Sr4CaO5 (space group I4/m)
functional: rigid-ion Morse (force field)
volume of the unit cell: 326.3 Å³
number of formula units Z: 2
volume per atom: 16.31 Å³

BaAg$_2$GeTe$_4$ (space group I222)
functional: r²SCAN+rVV10
volume of the unit cell: 511.5 Å³
number of formula units Z: 2

stannite Cu2HgSiTe4 (space group I-42m)
functional: DFT (PBEsol)
volume of the unit cell (Z = 2): 440.0 Å³

S$_2$Br$_2$ (space group Aea2)
functional: r²SCAN+D4
volume of the unit cell (Z = 4): 500.5 Å³

TiMo$_2$Sn (space group P4$_2$/mmc)
functional: r2SCAN meta-GGA
volume of the unit cell (Z = 2): 133.8 Å³

Sc4As2Se3 (space group C2/m)
functional: DFT (PBEsol)
volume of the unit cell (18 atoms): 399.2 Å³
volume per atom: 22.18 Å³

Ti$_2$Pt$_2$AlSb (space group I-42d)
functional: r2SCAN meta-GGA
volume of the unit cell (24 atoms): 451.7 Å³

Si7C6Ge (space group R3m)
functional: DFT-LDA
volume of the unit cell (hexagonal axes): 492.5 Å³
number of atoms in the cell: 42

rock salt InN
functional: DFT (PBE)
volume of the unit cell (8 atoms): 105.8 Å³
volume per atom: 13.23 Å³

LiCuRu2O6 (space group Immm)
functional: r2SCAN meta-GGA
volume of the unit cell (40 atoms): 399.2 Å³

Zn$_2$SnGeO$_6$ (space group R3)
functional: DFT (PBEsol)
volume of the unit cell (hexagonal axes): 313.3 Å³
number of atoms in the cell: 30

La$_2$Ni$_8$InGa (space group P-6m2)
functional: DFT-LDA
volume of the unit cell: 175.0 Å³
number of atoms in the cell: 12

Mg$_5$S$_2$Te$_3$ (space group I-4m2)
functional: r2SCAN meta-GGA
volume of the unit cell: 575.6 Å³
number of formula units Z: 2

LuRhH$_6$ (space group R-3m)
functional: SevenNet-0 (machine-learned potential)
volume of the unit cell (hexagonal axes): 205.9 Å³
number of formula units Z: 3

In$_3$Ga$_2$AlAs$_6$ (space group P-4m2)
functional: DFT-LDA
volume of the unit cell: 296.8 Å³
number of formula units Z: 1

TaV$_2$Ni$_6$Hg$_3$ (space group Cmmm)
functional: r2SCAN meta-GGA
volume of the unit cell (24 atoms): 336.7 Å³

TiSnO4 (space group I-4m2)
functional: r2SCAN meta-GGA
volume of the unit cell: 152.2 Å³
number of formula units Z: 2
volume per atom: 12.68 Å³

BaCuZrO$_4$ (space group I4mm)
functional: DFT (PBEsol)
volume of the unit cell (Z = 2): 186.1 Å³
volume per atom: 13.30 Å³

MgCu$_2$SiSe$_4$ (space group I-42m)
functional: rev-vdW-DF2
volume of the unit cell (16 atoms): 355.6 Å³

TiVO$_4$ (space group C222$_1$)
functional: r²SCAN+U
volume of the unit cell: 269.8 Å³
number of atoms in the cell: 24
volume per atom: 11.24 Å³

Heusler ScCu$_2$Al
functional: r2SCAN meta-GGA
volume of the unit cell: 233.6 Å³
number of formula units Z: 4
volume per atom: 14.60 Å³

Al4CO4 (space group Cmc21)
functional: LAK
volume of the unit cell: 448.5 Å³
number of atoms in the cell: 36
volume per atom: 12.46 Å³

HgCdAl4O8 (space group F-43m)
functional: r2SCAN meta-GGA
volume of the unit cell: 596.4 Å³
number of formula units Z: 4

Ag$_3$POSe$_3$ (space group Cm)
functional: r2SCAN meta-GGA
volume of the unit cell (Z = 2): 364.3 Å³